We ran Eliashberg theory (on r²SCAN's linear response, with PBEsol's spin-orbit correction) on La3SnN (Pm-3m) and found that its γ (r2SCAN, with SOC correction if any) is 11.89 mJ/(mol K²), its T$_c$ (anisotropic Eliashberg, r2SCAN, any SOC correction included) is 1.9 K, its electron-phonon coupling parameter λ$_{el}$-ph is 0.599, its T$_c$ from the isotropic Eliashberg equations using r2SCAN with any SOC correction applied is 1.9 K, its r2SCAN pairing gap variation over the Fermi surface, with spin-orbit correction if any is 37 % and its clean-limit London penetration depth (r2SCAN, with any spin-orbit correction) is 61 nm. We ran DFT-r2SCAN on VW$_4$Mo$_3$ (Immm) and found that its calculated E$_g$ (with SOC) is 0.00 eV. We ran r²SCAN+rVV10 on VSnAs$_2$ (P2$_1$/m) and found that its enthalpy of formation is -0.3 eV per atom. We ran DFT-r2SCAN on RhPt2Zn6 (C2/m) and found that its average Bader volume of Rh is 16.2 Å³, its average Bader volume of Pt is 19.7 Å³ and its average Bader volume of Zn is 11.7 Å³. When In$_2$Ga$_3$N$_2$As$_3$ (Imm2) is calculated with DFT-r2SCAN, the enthalpy of formation is -0.2 eV per atom. We ran r²SCAN with HSE06 band edges on Cl on S's site in RuPS (P21/c) and found that its zero-phonon line for hole capture in charge state 0 is 0.78 eV, its d$_{FC}$ (hole capture, initial charge state 0) is 0.19 eV, its mean phonon energy E$_{ph}$ for capture of a hole by the 0 charge state is 34 meV, its lower limit of the Huang-Rhys parameter for hole capture at q = 0 is 5.6, its classical barrier for nonradiative hole capture in charge state 0 is 0.45 eV and its PL band maximum ħω_max for radiative capture of a VBM hole in charge state 0 is 0.59 eV. We ran DFT-r2SCAN on Li$_3$CoFeS$_4$ (P1) and found that its maximum magnetic moment on an individual atom is 3.53 μ_B, its μ_0M_s is 0.14 T and its energetic preference for ferromagnetism over the lowest-lying alternative ordering is -243 meV per magnetic atom. We ran DFT-r2SCAN on Y$_3$MgRu$_2$ (P4/mmm) and found that its interband ε$_2$ at 3 eV is 11 and its interband ε$_2$ at 5 eV is 7.2. We ran DFT-r2SCAN on Y$_4$ScSe$_4$ (I4/m) and found that its net magnetic moment μ is 0.0 μ_B/atom. We ran DFT-r2SCAN on Fe$_2$RuGe (Pmmm) and found that its DOS at the Fermi level is 0.46 per eV per atom. We ran DFT-r2SCAN on CsTmS$_2$ (R-3m) (+1% biaxial strain in the (0001) plane) and found that its net magnetic moment μ is 0.5 μ_B/atom. When Mg3VO4 (P2/c) is calculated with DFT-PBEsol, the minimum optical phonon frequency ω$_{min}$ at the Γ point (imaginary modes negative) is 126.4 cm^-1.